Computed values

crystal & symmetry & system & method & result \\
\hline
Ho₂Sb₅ & P2₁/m & - & r2SCAN+rVV10 & interband ε2 (3 eV) 18; interband ε2 (5 eV) 9.3 \\
TaI₂Cl₂ & Immm & point defect Se_Cl & HSE06 & transition level above valence band (+1/0) 0.41 eV; transition level below conduction band (+1/0) 1.59 eV; transition level above valence band (0/-1) 1.13 eV; transition level below conduction band (0/-1) 0.87 eV \\
NbNiZn & P6₃/mmc & - & r2SCAN & reflectance (450 nm) 61 %; reflectance (550 nm) 64 %; reflectance (633 nm) 64 %; reflectance (650 nm) 63 % \\
TlAlF4 & C2/c & holes & r2SCAN + SOC & highest power factor over relaxation time (300 K) 23 ×10¹⁰ W/(m K² s); highest power factor over relaxation time (600 K) 30 ×10¹⁰ W/(m K² s); highest power factor over relaxation time (900 K) 32 ×10¹⁰ W/(m K² s) \\